Computed values

| formula | symmetry | theory | result |
|---|---|---|---|
| Mn2Ir3Ni3 | P4mm | PBEsol | unit cell volume 97.55 Å³; number of atoms in the cell 8 |
| anglesite (lead sulphate) | Pnma, #62 | r2SCAN | unit cell volume 319.7 Å³; number of formula units Z 4; volume per atom 13.32 Å³ |
| CsLaP2O7 | P4/mmm, #123 | SevenNet-l3i5 (machine-learned potential) | cell volume V (11 atoms) 137.9 Å³ |
| Sc4InN5 | Immm | PBE | unit cell volume 236.9 Å³; number of formula units Z 2; volume per atom 11.84 Å³ |
| ordered AlP0.75As0.25 | Amm2, #38 | GFN1-xTB (tight binding) | unit-cell volume 342.8 Å³; number of atoms in the cell 16 |
| fcc copper | - | PBEsol | unit cell volume (4 atoms) 45.28 Å³; volume per atom 11.32 Å³ |
| Hf2S2TeSe | Imm2, #44 | PET-MAD-S 1.6 (machine-learned potential) | conventional cell volume 626.2 Å³; number of formula units Z 4 |
| Pt4P3N5 | R3 | MS-PBEl | volume of the conventional unit cell (hexagonal axes) 419.1 Å³; number of formula units Z 3 |
| hexagonal close-packed elemental ruthenium | - | PBE | unit cell volume 27.44 Å³; number of atoms in the cell 2 |
| Ge5Si | Pbam, #55 | r2SCAN | cell volume (Z = 4) 550.1 Å³ |
| PtBe4Al | F-43m, #216 | r2SCAN | unit cell volume 236.6 Å³; number of formula units Z 4 |
| Y5HgSe4 | I4/m, #87 | r2SCAN+rVV10 | cell volume V 492.2 Å³; number of formula units Z 2 |
| SrMg2Sn2 | I4/mmm | r2SCAN | volume of the unit cell (Z = 2) 280.9 Å³ |
| Al5InAs3P3 | P1, #1 | SevenNet-0+D3(BJ) (machine-learned potential) | unit cell volume 266.8 Å³; number of atoms in the cell 12; volume per atom 22.23 Å³ |
| NaCuSnSe2 | P4/nmm | HSE06 | unit cell volume 227.3 Å³; number of atoms in the cell 10 |
| BaMgGa | P4/nmm | r2SCAN | cell volume 183.9 Å³; number of atoms in the cell 6 |
| AgSn4 | Ccce, #68 | MACE-MPA-0 (machine-learned potential) | volume of the conventional unit cell (20 atoms) 528.6 Å³ |
| In2B2AsBi3 | C2, #5 | LDA | unit cell volume 404.1 Å³; number of formula units Z 2; volume per atom 25.26 Å³ |
| Mo3Al3Si2Ge | C2, #5 | r2SCAN | volume of the conventional unit cell 259.5 Å³; number of atoms in the cell 18; volume per atom 14.42 Å³ |
| RbFeBeAs2 | Cmme, #67 | r2SCAN+rVV10 | conventional cell volume (Z = 4) 430.6 Å³ |
| TlGaTe2 (thallium gallium ditelluride) | I4/mcm, #140 | r2SCAN+rVV10 | cell volume 492.2 Å³; number of formula units Z 4 |
| TiCrCuAl | F-43m, #216 | PBEsol | volume of the conventional unit cell (16 atoms) 211.7 Å³ |
| AgInP2Se6 | P-31c, #163 | r2SCAN+rVV10 | unit cell volume (20 atoms) 489.6 Å³ |
| YNi4InAl2 | R-3m | vdW-DF2 | unit cell volume (hexagonal axes, Z = 3) 415.4 Å³ |